Simulation summary

La$_4$GeI$_5$ (C2/m) was studied in PBEsol, where its total magnetic moment equals 0.00 μB/formula unit.

Within PW91, CoCu (Pm$\bar{3}$m) (remark: another spin order may be lower) is found to have a M$_{tot}$ of 1.46 μB per formula unit.

CaAu$_3$Si$_2$ (P6/mmm) was studied in r²SCAN, where its net moment m per formula unit equals 0.00 Bohr magnetons.

Within r²SCAN, YZr2TaO8 (I-42m) is found to have a magnetic moment of 0.00 μB/formula unit.

La2NiGe2 (C2/m) was studied in r²SCAN, where its magnetic moment equals 0.00 μB/formula unit.

Cu3MoO6 (P21/c) was studied in r²SCAN, where its net moment m per formula unit equals 1.0 Bohr magnetons.

Within r²SCAN, Ca2Ni7ZnB2 (R-3m, No. 166) is found to have a net magnetic moment of 0.00 μB per formula unit.

Within r²SCAN, rock-salt AgBr (Fm-3m) is found to have a magnetic moment per formula unit of 0.00 μB.

Sc11Nb3O24 (P1) was studied in r²SCAN, where its net moment equals 0.00 μB/formula unit.

BaSrZrO$_4$ (P$\bar{3}$1m) was studied in r²SCAN, where its total magnetic moment per formula unit equals 0.00 μB.

TiReS$_2$Te$_2$ (P$\bar{6}$m2) was studied in PBE+D3(BJ) (remark: another spin order may be lower), where its total spin moment per formula unit equals 0.57 μB.

Sr3LaAl8Th4O24 (R32) was studied in r²SCAN+U, where its total magnetic moment equals 0.96 μB per formula unit.